{"formula": "Sr3Ga2O6", "sg": "I4/mmm", "xc": "optPBE-vdW", "unit cell volume (Z = 2) [Å³]": 311.0}
{"formula": "In3AlSb3As", "sg": "Cm", "xc": "DFT (PBEsol)", "unit cell volume [Å³]": 502.5, "number of formula units Z": 2}
{"formula": "CaLaNb2O6", "sg": "R32", "xc": "MS-PBEl", "unit cell volume (hexagonal axes, 30 atoms) [Å³]": 389.3, "volume per atom [Å³]": 12.98}
{"formula": "HfTiO4", "sg": "P21/m", "xc": "RPBE", "unit cell volume [Å³]": 136.3, "number of atoms in the cell": 12}
{"formula": "Hg4SSe2Te", "sg": "Pmm2", "xc": "Stillinger-Weber (force field)", "unit cell volume [Å³]": 228.9, "number of atoms in the cell": 8}
{"formula": "Fe2Rh6B", "sg": "Fm-3m", "xc": "r2SCAN meta-GGA", "unit cell volume [Å³]": 471.6, "number of formula units Z": 4, "volume per atom [Å³]": 13.10}
{"formula": "Al4PAsSb2", "sg": "I-4", "xc": "WC", "unit cell volume [Å³]": 401.5, "number of formula units Z": 2}
{"formula": "La3MgC4", "sg": "C2/m", "xc": "r2SCAN meta-GGA", "unit cell volume (16 atoms) [Å³]": 286.1, "volume per atom [Å³]": 17.88}
{"formula": "LiNbO3-type ZnSnO3", "sg": "R3c", "xc": "DFT (PBEsol)", "unit cell volume (hexagonal axes) [Å³]": 338.0, "number of atoms in the cell": 30}
{"formula": "Ag2HgPbS2Te2", "sg": "Fmm2", "xc": "r2SCAN meta-GGA", "unit cell volume [Å³]": 956.4, "number of formula units Z": 4}
{"formula": "GeZrO3", "sg": "Pm-3m", "xc": "DFT-LDA", "unit cell volume [Å³]": 67.15, "number of formula units Z": 1}
{"formula": "Tl2Ge2Cl3Br3", "sg": "P-4m2", "xc": "PET-OMAD-S (machine-learned potential)", "unit cell volume [Å³]": 291.0, "number of formula units Z": 1}
{"formula": "Ir3Sn2Pb", "sg": "R32", "xc": "PET-OMAD-S (machine-learned potential)", "unit cell volume (hexagonal axes, 36 atoms) [Å³]": 708.0}
{"formula": "GaAlP2", "sg": "P3m1", "xc": "r2SCAN meta-GGA", "unit cell volume [Å³]": 81.54, "number of formula units Z": 1}
{"formula": "BiVS3", "sg": "Pnma", "xc": "r2SCAN+rVV10", "unit cell volume [Å³]": 413.8, "number of atoms in the cell": 20}
{"formula": "Pr3Sm2Au4", "sg": "P63/mcm", "xc": "r2SCAN meta-GGA", "unit cell volume (18 atoms) [Å³]": 490.9, "volume per atom [Å³]": 27.27}
{"formula": "MnTcO4Br", "sg": "C2/m", "xc": "r2SCAN+U", "unit cell volume [Å³]": 546.3, "number of formula units Z": 4}
{"formula": "Pb2TeI2", "sg": "P-3m1", "xc": "r2SCAN+rVV10", "unit cell volume [Å³]": 196.1, "number of formula units Z": 1, "volume per atom [Å³]": 39.23}
{"formula": "Ba2BiTaO6", "sg": "R-3", "xc": "r2SCAN meta-GGA", "unit cell volume (hexagonal axes, Z = 3) [Å³]": 474.2, "volume per atom [Å³]": 15.81}
{"formula": "Cu2TeI5Br", "sg": "P1", "xc": "vdW-DF2", "unit cell volume [Å³]": 351.2, "number of formula units Z": 1}
{"formula": "Lu2HfO5", "sg": "Cmcm", "xc": "r2SCAN meta-GGA", "unit cell volume [Å³]": 477.1, "number of atoms in the cell": 32}
{"formula": "BaCa3Ir2Ag2N2", "sg": "Fmmm", "xc": "MACE-MPA-0 (machine-learned potential)", "unit cell volume [Å³]": 861.2, "number of formula units Z": 4, "volume per atom [Å³]": 21.53}
{"formula": "Ga9NAs8", "sg": "P31m", "xc": "GFN1-xTB (tight binding)", "unit cell volume (Z = 1) [Å³]": 406.5, "volume per atom [Å³]": 22.58}
{"formula": "rocksalt titanium mononitride", "xc": "WC", "unit cell volume [Å³]": 74.64, "number of atoms in the cell": 8}